K3CeBi2S6 [C2/m] was studied in r²SCAN+rVV10, where its μ_0M_s equals 0.036 T. Within r²SCAN+rVV10, Au$_{4}$AgGa [Cmmm, #65] is found to have a formation energy of -0.05 eV/atom. An Al atom occupying a Te site (AlTe) in glassy Te$_{0.3333}$O$_{0.6667}$ (⟨…⟩ over sites) was studied in r2SCAN (remark: the same calculation in HSE06 failed its lab check; a learned potential made the glass), where its ε(0/-1) − E$_{v}$ equals 0.39 eV. Within HSE06, BaAgSn2Se6 [C2/c] is found to have a theoretical band gap E$_{g}$ of 0.00 eV. Within r2SCAN, CrB-type ThCo is found to have a reflectivity (450 nm) of 59 %, a reflectivity (550 nm) of 61 %, a reflectivity (633 nm) of 61 % and a reflectivity (650 nm) of 61 %. Within r2SCAN, the (100) MnFe$_{3}$Si$_{8}$ surface [P4/mmm, #123] (top layer 8 Si, then MnFe$_{3}$) is found to have a work function of 4.63 eV. Within r²SCAN with spin–orbit coupling, n-type conduction in ZrS$_{2}$ (zirconium(IV) sulfide) [R$\bar{3}$m, #166] (remark: The undoped crystal's own electrons and holes change the coefficient by 10 μV/K or more up to 10¹⁸ per cm³ at 900 K, and the second set's often at heavier doping and lower temperature too. Those values hang on the gap, and on giving electrons and holes the same relaxation time. r2SCAN usually makes a gap too narrow. HSE06 gives these bands a gap of 1.58 eV) is found to have a Seebeck coefficient S at T = 900 K and doping concentration 1e+18 cm⁻³ of -616 μV K⁻¹, a Seebeck coefficient S at T = 900 K and doping concentration 1e+19 cm⁻³ of -496 μV K⁻¹, a Seebeck coefficient S at T = 900 K and doping concentration 1e+20 cm⁻³ of -302 μV K⁻¹ and a Seebeck coefficient S at T = 900 K and doping concentration 1e+21 cm⁻³ of -132 μV K⁻¹. Within r²SCAN+U shifted to the HSE06 gap, MnSO4 [Cmcm] is found to have a direct-transition absorption onset at α = 1 × 10⁴ cm⁻¹ of 6.42 eV, a theoretical absorption onset energy minus bandgap of 0.44 eV, a direct-transition absorption onset at α = 10 × 10⁴ cm⁻¹ of 7.02 eV, an optical absorption coefficient for vertical transitions at a wavelength of 589 nm of 0.00 per μm and a theoretical maximum power conversion efficiency of a 0.5 μm thick solar cell from direct absorption of 0.0 %. Within r²SCAN+rVV10 with HSE06 band edges, a Cu-on-Cd antisite defect (CuCd) in stannite Cu$_{2}$CdSiTe$_{4}$ [I$\bar{4}$2m, #121] (optimal growth conditions for forming the defect) is found to have a defect formation energy E^f for a mid-gap Fermi level of -0.06 eV. Within r2SCAN, Ca$_{2}$PdZn$_{3}$ [R$\bar{3}$m, #166] is found to have an Im ε$_{inter}$ at ħω = 3 eV of 4.8 and an Im ε$_{inter}$ at ħω = 5 eV of 5.1. Within HSE06, Tl$_{2}$HgBr$_{8}$ [C2/m, #12] is found to have a theoretical lowest direct bandgap of 2.27 eV, a theoretical E$_{g}$ (with SOC) of 2.14 eV and a theoretical smallest same-k valence-to-conduction gap with SOC of 2.16 eV. Ag$_{2}$InBS$_{4}$ [I$\bar{4}$, #82] was studied in PET-OMat-S (machine-learned potential), where its C$_{44}$ equals 25.33 GPa, its Poisson's ratio (Voigt–Reuss–Hill average) equals 0.357, its longitudinal acoustic velocity (polycrystalline average) equals 4.454 km s⁻¹, its v$_{t}$ (polycrystal) equals 2.098 km s⁻¹ and its θ$_{D}$^el equals 256.5 K. PtTe$_{2}$ monolayer supported on VTe$_{2}$ was studied in r²SCAN+rVV10, where its ideal work of separation (unrelaxed) equals 0.299 J m-2, its interlayer distance equals 3.541 Å, its contact work function equals 4.827 eV and its shift of the vacuum level caused by the 2D overlayer equals -0.242 eV. WFe$_{14}$Ge [Cmmm, #65] was studied in r2SCAN, where its theoretical E$_{g}$ (with SOC) equals 0.00 eV. A Li atom occupying a Ge lattice site (LiGe) in rhombohedral germanium monotelluride was studied in HSE06, where its ε(0/-1) − E$_{v}$ equals 0.00 eV and its E$_{c}$ − ε(0/-1) equals 0.73 eV. Y$_{3}$Rh$_{4}$Sn$_{4}$ [Immm, #71] was studied in r2SCAN, where its hyperbolic window width equals 0.00 eV and its ⟨ε$_{2}$^inter⟩ (800–2500 nm) equals 36.